r2SCAN predicts that spinel MgSc2Se4 (Fd-3m) has a conventional cell volume of 1396 Å³ and a number of atoms in the cell of 56.

r²SCAN+rVV10 gives tetragonal CaFeRuGe$_{2}$ (I$\bar{4}$m2) a conventional cell volume of 172.1 Å³ and a number of atoms in the cell of 10.

SevenNet-l3i5 (machine-learned potential) predicts that orthorhombic Ce$_{2}$CoIr$_{3}$B$_{4}$C$_{2}$ (C222) has a unit-cell volume (Z = 2) of 298.7 Å³ and a volume per atom of 12.44 Å³.

rev-vdW-DF2 gives AuSbS2 (Cm) a conventional cell volume (Z = 2) of 187.1 Å³ and a volume per atom of 23.38 Å³.

r2SCAN predicts that hexagonal Hf$_{3}$Ni$_{3}$Ge$_{2}$Si (P$\bar{6}$2m) has a conventional cell volume (9 atoms) of 133.7 Å³.

r2SCAN gives NaLiTeS3 (P21/m) a cell volume (12 atoms) of 268.9 Å³.

r2SCAN predicts that ZnPt (P-6m2) has a volume of the conventional unit cell (2 atoms) of 29.09 Å³.

MACE-MPA-0 (machine-learned potential) predicts that monoclinic Cd$_{3}$BiClI$_{2}$ (Pm) (remark: doubtful: it relaxed to a cell whose proportions differ from the given one's by over 8%) has a conventional cell volume of 292.6 Å³ and a number of formula units Z of 1.

r2SCAN predicts that orthorhombic Ga$_{2}$NP (Pmn2$_{1}$) has a unit-cell volume (8 atoms) of 123.3 Å³ and a volume per atom of 15.41 Å³.

PBEsol gives monoclinic CuAg$_{3}$Bi$_{2}$O$_{6}$ (Pc) a cell volume of 350.9 Å³ and a number of formula units Z of 2.

r²SCAN+U predicts that triclinic Fe$_{3}$Cr$_{2}$Sn(PO$_{4}$)$_{6}$ (P1) has a cell volume V (36 atoms) of 437.4 Å³.

r²SCAN+SOC predicts that rhombohedral Au$_{8}$In$_{3}$Sn (R3m) has a volume of the conventional unit cell (hexagonal axes, Z = 3) of 737.5 Å³.

MS2 gives trigonal GaAl$_{2}$AsSb$_{2}$ (P3m1) a unit cell volume of 160.9 Å³ and a number of atoms in the cell of 6.

PBE gives CsCu2F6 (I41/amd) a cell volume V of 562.3 Å³ and a number of formula units Z of 4.

r2SCAN gives Fe35Ga2Al7Si26 (R-3) a conventional cell volume (hexagonal axes, 210 atoms) of 2186 Å³.

rev-vdW-DF2 gives rhombohedral Sn$_{8}$S$_{3}$SeTe$_{4}$ (R$\bar{3}$m) a unit cell volume (hexagonal axes) of 1425 Å³ and a number of atoms in the cell of 48.

r2SCAN predicts that trigonal MgIr$_{2}$O$_{6}$ (P$\bar{3}$1m) has a unit cell volume (9 atoms) of 99.81 Å³.

r2SCAN predicts that monoclinic CuPd$_{3}$Au$_{2}$Sn$_{8}$ (Pm) has a unit cell volume of 304.9 Å³ and a number of atoms in the cell of 14.

PET-OMAD-S (machine-learned potential) predicts that Sr2InSi (Amm2) has a volume of the conventional unit cell of 246.6 Å³ and a number of formula units Z of 2.

r2SCAN predicts that delta-AlO(OH) (Pmn2$_{1}$) has a conventional cell volume (8 atoms) of 56.40 Å³.

LDA predicts that monoclinic Sn$_{2}$GeSi (P2$_{1}$/m) has a unit-cell volume of 211.7 Å³ and a number of formula units Z of 2.

PBEsol predicts that trigonal Co$_{2}$NiPt$_{3}$ (P3m1) has a unit-cell volume of 78.52 Å³ and a number of formula units Z of 1.

r2SCAN predicts that tetragonal AuInS$_{2}$ (P$\bar{4}$m2) has a volume of the unit cell of 96.62 Å³, a number of formula units Z of 1 and a volume per atom of 24.15 Å³.

r2SCAN gives HfZrO$_{4}$ (I4$_{1}$/a) a unit-cell volume (24 atoms) of 268.7 Å³.

r²SCAN+D3(BJ) gives monoclinic Ta$_{2}$CdBr$_{6}$ (C2/m) a cell volume V (Z = 2) of 460.1 Å³.

LDA+U predicts that LaGa3 (Pm-3m) has a unit cell volume of 82.51 Å³, a number of formula units Z of 1 and a volume per atom of 20.63 Å³.

r²SCAN+D4 gives monoclinic SOCl$_{2}$·H$_{2}$O (P2$_{1}$) a unit cell volume (14 atoms) of 244.7 Å³.

HSE06 gives trigonal MgBeHg$_{2}$Te$_{4}$ (P3m1) a unit-cell volume (Z = 1) of 253.4 Å³.

r2SCAN predicts that tavorite FeSO$_{4}$F (C2/c) (remark: not the ground state) has a unit cell volume (Z = 4) of 332.2 Å³.

r2SCAN gives trigonal CaZnOS (P3m1) a unit cell volume of 69.00 Å³ and a number of formula units Z of 1.

PBEsol predicts that tetragonal Zr$_{2}$Au (I4/mcm) has a cell volume (12 atoms) of 246.6 Å³.

r2SCAN predicts that Mg2YLu2In (P3m1) has a cell volume of 154.1 Å³ and a number of formula units Z of 1.